Q: What does HSE06 give for tetragonal Rb2TiClBr5 (space group I4mm, tetragonal)?
A: The unit cell volume is 599.3 Å³ and the number of atoms in the cell is 18.

Task: estimate the r2SCAN result for triclinic Ti3RuGa2Ge3 (space group P1, triclinic).
Answer: unit-cell volume (Z = 8) 1173 Å³ and volume per atom 16.29 Å³

Task: estimate the r2SCAN result for D023 zirconium trialuminide (space group I4/mmm, tetragonal).
Answer: unit-cell volume 275.2 Å³ and number of atoms in the cell 16

Task: estimate the r2SCAN+rVV10+SOC result for monoclinic C3BrN (space group P21/m, monoclinic).
Answer: unit cell volume (Z = 2) 182.0 Å³

Q: What does SevenNet-0 (machine-learned potential) give for Sr4Hf3O10 (space group I4/mmm)?
A: The unit-cell volume is 501.1 Å³ and the number of atoms in the cell is 34.

Task: estimate the PET-OMat-S (machine-learned potential) result for rhombohedral Y3S2 (space group R-3m, rhombohedral).
Answer: unit cell volume (hexagonal axes) 361.4 Å³ and number of formula units Z 3

Task: estimate the r2SCAN result for rhombohedral KZn4P3 (space group R-3m, rhombohedral).
Answer: cell volume V (hexagonal axes, 24 atoms) 478.1 Å³

Task: estimate the r2SCAN+rVV10 result for rhombohedral Sr3Ir2O9 (space group R-3m, rhombohedral).
Answer: unit cell volume (hexagonal axes) 523.3 Å³ and number of formula units Z 3

Q: What does r2SCAN give for cubic CsBiInCl6 (space group F-43m, cubic)?
A: The cell volume (36 atoms) is 1251 Å³.

Task: estimate the HSE06 result for tetragonal Li2CaTiO4 (space group I-42m, tetragonal).
Answer: unit cell volume 179.2 Å³ and number of formula units Z 2

Task: estimate the r2SCAN result for andalusite (Al2SiO5).
Answer: volume of the conventional unit cell (32 atoms) 342.1 Å³

Task: estimate the N12 result for tetragonal Ti2PtSiGe (space group I4/m, tetragonal).
Answer: unit cell volume 593.5 Å³ and number of formula units Z 8

Task: estimate the PBEsol result for orthorhombic SrMgO2 (space group Pnma, orthorhombic) (remark: doubtful: this method may have relaxed the cell to another structure than the given one).
Answer: volume of the unit cell (Z = 4) 211.1 Å³ and volume per atom 13.19 Å³

Task: estimate the r2SCAN result for tetragonal LiCdPdF6 (space group P42nm, tetragonal).
Answer: volume of the unit cell (Z = 2) 229.9 Å³

Task: estimate the r2SCAN result for orthorhombic LaSi2P6 (space group Cmc21, orthorhombic).
Answer: conventional cell volume (Z = 16) 3027 Å³ and volume per atom 21.02 Å³

Task: estimate the r2SCAN result for FeAl2Ge (space group Pmma).
Answer: unit cell volume (Z = 20) 1232 Å³

Q: What does r2SCAN give for Ag2MgGeTe4 (space group I-42m)?
A: The unit cell volume (16 atoms) is 512.0 Å³ and the volume per atom is 32.00 Å³.

Q: What does PBE+D2 give for hexagonal boron monophosphide (space group P63/mmc, hexagonal)?
A: The unit cell volume (Z = 2) is 59.85 Å³.

Q: What does r2SCAN give for orthorhombic BeSnN2 (space group Pna21, orthorhombic)?
A: The conventional cell volume (Z = 4) is 175.0 Å³.

Q: What does PBEsol give for orthorhombic WMo (space group Cmme, orthorhombic)?
A: The cell volume is 124.3 Å³, the number of atoms in the cell is 8 and the volume per atom is 15.54 Å³.

Q: What does PET-OMAD-S (machine-learned potential) give for rhombohedral ZrTiN2 (space group R-3m, rhombohedral)?
A: The volume of the unit cell (hexagonal axes) is 126.5 Å³ and the number of atoms in the cell is 12.

Q: What does PBE+U give for CeMoO4Cl (space group Pc)?
A: The unit cell volume (Z = 4) is 453.6 Å³.

Task: estimate the r2SCAN+D3(BJ) result for trigonal KLi5Bi2 (space group P3m1, trigonal).
Answer: unit-cell volume 202.2 Å³, number of atoms in the cell 8 and volume per atom 25.28 Å³

Q: What does r2SCAN+U give for orthorhombic ScCrF5 (space group Pnma, orthorhombic)?
A: The cell volume (Z = 4) is 411.9 Å³.

Q: What does PBE+D4 give for tetragonal RbAgO (space group I4/mmm, tetragonal)?
A: The cell volume V (24 atoms) is 598.8 Å³.

Task: estimate the PET-OMAD-S (machine-learned potential) result for monoclinic BeCuAlSe3 (space group Cm, monoclinic).
Answer: conventional cell volume 237.0 Å³ and number of formula units Z 2

Task: estimate the EAM (force field) result for orthorhombic Ta6MoW4Co (space group Imm2, orthorhombic).
Answer: unit-cell volume 396.4 Å³ and number of atoms in the cell 24

Task: estimate the PBE result for rhombohedral Cu2SnMoSe6 (space group R3, rhombohedral).
Answer: unit cell volume (hexagonal axes, Z = 3) 688.4 Å³ and volume per atom 22.95 Å³

Task: estimate the r2SCANh result for rhombohedral Zn4Be12PoSe15 (space group R3m, rhombohedral).
Answer: conventional cell volume (hexagonal axes, 96 atoms) 1817 Å³

Q: What does WC give for Mg2WPt3 (space group P4/mmm)?
A: The unit-cell volume (Z = 1) is 92.60 Å³.

Q: What does PBEsol give for tetragonal Ga2Al4P3Bi3 (space group P-4m2, tetragonal)?
A: The unit cell volume is 306.0 Å³ and the number of formula units Z is 1.

Q: What does PBE+U give for Ba3LaMn2O8 (space group Amm2)?
A: The unit cell volume is 417.8 Å³, the number of formula units Z is 2 and the volume per atom is 14.92 Å³.